PBEsol predicts that AlTe (space group Fm-3m, No. 225) (-1.5% uniaxial strain along [001]) has an electronic density of states near the Fermi level (within about 0.2 eV) of 0.435 states/eV per atom, a mean Fermi velocity ⟨vF⟩ of 9.949 10⁵ m/s, an energy difference ΔE with respect to the unstrained lattice of 1.785 meV atom⁻¹ and a uniaxial stress (tension positive) of -1.699 GPa.
r2SCAN predicts that Hf5AlSn2 (space group I4/mcm, No. 140) has a rigidity modulus of 57.7 GPa, a Young's modulus of 150 GPa, a Poisson's ratio of 0.30, a volumetric mass density of 11.4 g/cm³, a bulk modulus B of 122 GPa and an A^U of 0.62.
r2SCAN predicts that TaFeNiRh (space group Pmmm, No. 47) has an intensity reflection coefficient at 450 nm of 61 %, an intensity reflection coefficient at 550 nm of 62 %, an intensity reflection coefficient at 633 nm of 60 % and an intensity reflection coefficient at 650 nm of 60 %.
r2SCAN+rVV10 predicts that trigonal Ag2F(01-11)/cubic HoTe(100) has a work of separation (WoS) of 2.29 J m-2, a shortest distance across the interface of 2.00 angstrom and a work function of the film minus that of the substrate of 1.35 eV.
r2SCAN gives Mn4GeSe2 (space group P-3m1) a bulk modulus B0 of 25 GPa.
HSE06 predicts that Sc3SbIn2F14 (space group Imm2, No. 44) (at 15 GPa) has a calculated Eg^dir of 4.511 eV.
r2SCAN with spin–orbit coupling predicts that Ag2CuSbSe4 (space group I-42m, No. 121) (remark: The undoped crystal's own electrons and holes change the coefficient by 10 μV/K or more up to 10²⁰ per cm³ at 300 K, up to 10²¹ at 600 K and up to 10²¹ at 900 K, and the second set's often at heavier doping and lower temperature too. Those values hang on the overlap, and on giving electrons and holes the same relaxation time. r2SCAN can close a real gap) has a Seebeck coefficient Sa of the undoped material at 300 K of 8 μV/K, a Seebeck coefficient Sa of the undoped material at 600 K of 1 μV/K, a Seebeck coefficient Sa of the undoped material at 900 K of -10 μV/K, an intrinsic Seebeck coefficient along the c axis at 300 K of 27 μV/K, an intrinsic Seebeck coefficient along the c axis at 600 K of 62 μV/K and an intrinsic Seebeck coefficient along the c axis at 900 K of 89 μV/K.
r2SCAN+rVV10 gives melt-quenched amorphous Nb0.71Bi0.29O2.21 (remark: a learned potential made the glass) a harmonic cV at 100 K of 0.173 kJ/(kg K), a harmonic cV at 150 K of 0.248 kJ/(kg K), a harmonic cV at 200 K of 0.304 kJ/(kg K), a harmonic cV at 250 K of 0.346 kJ/(kg K), a harmonic cV at 300 K of 0.377 kJ/(kg K) and a harmonic cV at 400 K of 0.418 kJ/(kg K).
r2SCAN predicts that Na5H7Se4O18 (space group P-1, No. 2) has a bulk modulus B0 of 35 GPa.
HSE06 gives an interstitial hydrogen atom next to fluorine incorporated on the oxygen sublattice in α-SnO a binding energy for F_O^+ + H_i^+ ⇌ (F_O–H_i)^2+ (positive means attraction) of -0.01 eV.
r2SCAN predicts that La2YO4 (space group Fd-3m, No. 227) has a formation enthalpy of -3.36 eV/atom.
r2SCAN+rVV10 predicts that Rb2Ag2MgCl6 (space group R-3m, No. 166) has an energy above the convex hull of 95 meV atom⁻¹, an energy of cohesion of 3.23 eV/atom and a volumetric mass density of 3.37 g/cm³.
r2SCAN gives Ni5AlAs2 (space group Immm) an electric field gradient Vzz at Al of 2.62 ×10²¹ V/m², an EFG asymmetry parameter η at the Al site of 0.15, an abs(CQ) for Al of 9.30 MHz, a position of the highest-frequency peak in the aluminum NQR spectrum of 2.78 MHz, an electric field gradient Vzz at As of -12.0 ×10²¹ V/m² and an EFG asymmetry parameter η at the As site of 0.27.
r2SCAN gives TiFe3Co4 (space group Pmmm) a N(EF) of 0.35 per eV per atom.
r2SCAN predicts that a self-trapped electron in SrV2O6 (space group C2/m) (remark: The perfect crystal gains by a distortion that a defect or a carrier set off in another calculation, so it is probably unstable at 0 K, and these numbers are for the undistorted form) has a trapping energy E_trap of 0.62 eV, a level depth from the CBM (E_CBM − E) of 1.46 eV, a lattice distortion energy of 0.84 eV and a barrier height for site-to-site hopping of 0.17 eV.
r2SCAN gives CuZr4S8 (space group F-43m, No. 216) a formation enthalpy of -1.66 eV/atom.
r2SCAN predicts that Mg3Zr2In3 (space group Pmmm) has a rigidity modulus of 53.8 GPa, a Young's modulus of 130 GPa, a Poisson's ratio of 0.21, a volumetric mass density of 5.82 g/cm³, a bulk modulus B of 75.4 GPa and an A^U of 0.13.
r2SCAN+D4 gives LiLa2CuO2S2 (space group P-4m2) (+0.8% biaxial strain in the (100) plane) a frequency of the lowest Γ-point optical mode (negative values denote imaginary frequencies) of 68.35 cm⁻¹, an average high-frequency dielectric constant of 5.767 and a directionally averaged long-wavelength refractive index of 2.401.
r2SCAN predicts that Cr2Ni5Ru (space group Immm, No. 71) has an interband contribution to ε2 at 3 eV of 17 and an interband contribution to ε2 at 5 eV of 6.7.
r2SCAN gives ZnIn4Ga5 (space group C2, No. 5) (remark: metallic, and in good metals electrons carry most of the heat) a K/G of 4.57, a longitudinal sound velocity vL of 3.09 km/s, a shear wave velocity of 1.27 km/s, a mean sound velocity vm of 1.44 km/s, a Debye temperature TD of 155 K and a minimum lattice contribution to the thermal conductivity of 0.41 W/(m·K).
PBEsol gives CaNiSn2Ge (space group I4mm) an electronic density of states near the Fermi level (within about 0.2 eV) of 0.284 states/eV per atom, an isotropic shear modulus μ (Hill approximation) of 26.80 GPa, a VRH Young's modulus of 71.68 GPa, a C11 of 105.5 GPa, a C12 of 54.62 GPa and a C13 of 57.26 GPa.
r2SCAN+U gives Ba3Mn2ZrO9 (space group P6_3/mmc, No. 194) an electric field gradient Vzz at Mn of -0.69 ×10²¹ V/m², an EFG asymmetry parameter η at the Mn site of 0.00, an abs(CQ) for Mn of 5.53 MHz, a position of the highest-frequency peak in the manganese NQR spectrum of 1.66 MHz, an electric field gradient Vzz at Zr of 1.74 ×10²¹ V/m² and an EFG asymmetry parameter η at the Zr site of 0.00.
the study of a defect (r2SCAN, against HSE06's band edges) gives an interstitial selenium atom in Ag3Ge5P6 (space group I-43m, No. 217) a defect formation energy (DFE) with EF at the center of the band gap, under defect-favoring growth conditions of 1.62 eV and an interstitial formation energy at mid-gap (elemental reference) of 1.16 eV.
r2SCAN+rVV10 predicts that FrRuF6 (space group R-3m) has a total magnetic moment per atom of 0.38 μB per atom.
r2SCAN gives the (001) surface of Ge4SeS3 (space group P-1) a surface ionisation energy of 5.09 eV.
r2SCAN+U gives TmCrTeO6 (space group P-31c) a Tm root mean square displacement (1D RMSD) at 298 K of 0.064 angstrom, a Cr root mean square displacement (1D RMSD) at 298 K of 0.057 angstrom, a Te root mean square displacement (1D RMSD) at 298 K of 0.052 angstrom and an O root mean square displacement (1D RMSD) at 298 K of 0.073 angstrom.
PBEsol predicts that ZrRuFeSn (space group F-43m, No. 216) (+2.4% uniaxial strain along [110], other dimensions held) has a frequency of the lowest Γ-point optical mode (negative values denote imaginary frequencies) of 178.6 cm⁻¹.
r2SCAN predicts that PdAg2Au (space group I4/mmm, No. 139) has a DOS at the Fermi level (SOC included) of 0.29 per eV per atom.
r2SCAN predicts that La8Ag2Al (space group C2/m, No. 12) has a color coordinate L* of 86, an a* coordinate in CIELAB color space of -1, a CIE b* of 4 and a CIE 1976 a,b chroma of 4.
r2SCAN+rVV10 predicts that Cs3CdCl5 (space group I4/mcm, No. 140) has a ΔE(VB1–VB2) of 0.00 eV.
r2SCAN predicts that Cu2MgSiS4 (space group I-42m, No. 121) (at 600 K) has a 50% thermal conductivity accumulation frequency at 100 nm grain size of 51 cm⁻¹ and a 90% thermal conductivity accumulation frequency at 100 nm grain size of 153 cm⁻¹.
r2SCAN+rVV10 predicts that Ge2Sb2Se5 (space group P-3m1, No. 164) has an occupation n_4p per Se atom of 4.4 and an occupied Se 4p band center relative to the valence band maximum of -3.38 eV.